According to SevenNet-0 (machine-learned potential), Mg$_{3}$SnGe$_{2}$Si$_{2}$N$_{8}$ (P1) has a unit cell volume of 195.7 Å³ and a number of atoms in the cell of 16. At the DFT-HSE06 level, ordered MgCd$_{0.5}$Zn$_{3.5}$TeO$_{8}$ (C222$_{1}$) shows a unit cell volume (112 atoms) of 1285 Å³. According to GFN1-xTB (tight binding), SnSi$_{3}$Ge$_{4}$ (P$\bar{4}$m2) has a unit cell volume of 193.5 Å³, a number of formula units Z of 1 and a volume per atom of 24.18 Å³. According to RPBE, K$_{6}$Yb$_{3}$P$_{5}$S$_{20}$ (C2/c) has a unit cell volume (Z = 8) of 8720 Å³. According to MACE-MPA-0 (machine-learned potential), chalcopyrite CuGaSe$_{2}$ (I$\bar{4}$2d) has a unit cell volume of 363.2 Å³ and a number of formula units Z of 4. At the DFT-PBEsol level, CsK (Pm$\bar{3}$m) shows a unit cell volume of 176.9 Å³ and a number of formula units Z of 1. At the DFT (LDA) level, Hg$_{2}$SeTe (P3m1) shows a unit cell volume of 370.2 Å³ and a number of formula units Z of 3. According to DFT-r2SCAN, Sc$_{2}$InAl$_{2}$ (P4/mbm) has a unit cell volume of 202.2 Å³, a number of formula units Z of 2 and a volume per atom of 20.22 Å³. According to DFT-PBEsol, Fe$_{2}$N (P$\bar{3}$1m) has a unit cell volume of 80.77 Å³ and a number of formula units Z of 3. According to DFT-PBEsol, SiGe (P3m1) has a unit cell volume of 128.7 Å³, a number of formula units Z of 3 and a volume per atom of 21.46 Å³. According to DFT-r2SCAN, ThNi2 (P6/mmm) has a unit cell volume (3 atoms) of 54.33 Å³ and a volume per atom of 18.11 Å³. According to DFT-r2SCAN, Ba$_{2}$FeH$_{6}$ (Fm$\bar{3}$m) has a unit cell volume (36 atoms) of 483.5 Å³. According to HSE12s, Au$_{3}$ZnGa$_{2}$ (P4/mmm) has a unit cell volume of 102.1 Å³ and a number of formula units Z of 1. At the DFT-r2SCAN level, LiCeO$_{2}$ (P2$_{1}$/c) shows a unit cell volume (16 atoms) of 202.2 Å³. At the r²SCAN+rVV10 level, Li$_{3}$CaCuTe$_{3}$ (I$\bar{4}$m2) shows a unit cell volume of 366.2 Å³ and a number of formula units Z of 2. According to HSEsol, antiperovskite Mn3SnN (Pm-3m) (remark: doubtful) has a unit cell volume (Z = 1) of 78.47 Å³. At the DFT-r2SCAN level, Ba3NF3 (P21/m) shows a unit cell volume (14 atoms) of 319.2 Å³. According to DFT-PBE, VO2Br (P4/mmm) has a unit cell volume (4 atoms) of 68.48 Å³. At the DFT-r2SCAN level, Ru$_{3}$Al$_{5}$ (Cmm2) shows a unit cell volume (Z = 2) of 222.8 Å³. At the DFT-PBE level, CsCl-type RhMg (Pm$\bar{3}$m) shows a unit cell volume (Z = 1) of 30.39 Å³. At the PET-MAD-S 1.6 (machine-learned potential) level, In$_{3}$AlAs$_{4}$ (R3m) shows a unit cell volume (hexagonal axes) of 647.4 Å³ and a number of formula units Z of 3. At the DFT-PBEsol level, HfTiO4 (Pmc21) shows a unit cell volume of 219.6 Å³ and a number of atoms in the cell of 12. According to DFT-r2SCAN, CaPd$_{3}$ (I4/mmm) has a unit cell volume of 273.9 Å³ and a number of atoms in the cell of 16. At the DFT-PBEsol level, Zn$_{3}$STe$_{2}$ (P1) shows a unit cell volume of 268.9 Å³, a number of formula units Z of 2 and a volume per atom of 22.41 Å³. At the DFT-r2SCAN level, BaSiP2O8 (C2/m) shows a unit cell volume (Z = 2) of 299.2 Å³. According to DFT-HSE06, Co3AgAl4 (P4/mmm) has a unit cell volume of 99.75 Å³ and a number of atoms in the cell of 8. According to DFT (LDA), GaI$_{2}$ (C2) has a unit cell volume (Z = 4) of 423.1 Å³. According to r²SCAN0, AlB2-type CrB$_{2}$ has a unit cell volume (Z = 1) of 23.85 Å³. At the rigid-ion Morse (force field) level, MnSnO$_{3}$ (R3c) (remark: not the ground state) shows a unit cell volume (hexagonal axes, Z = 6) of 354.3 Å³. At the DFT-r2SCAN level, Cr$_{5}$Ga$_{2}$C$_{3}$ (R$\bar{3}$m) shows a unit cell volume (hexagonal axes) of 314.8 Å³ and a number of atoms in the cell of 30. According to DFT-r2SCAN, Ba$_{2}$Nb$_{4}$O$_{7}$ (P4/mmm) has a unit cell volume of 378.3 Å³, a number of atoms in the cell of 26 and a volume per atom of 14.55 Å³. According to DFT-PBEsol, Ga2PAs (P3m1) has a unit cell volume of 256.1 Å³ and a number of formula units Z of 3.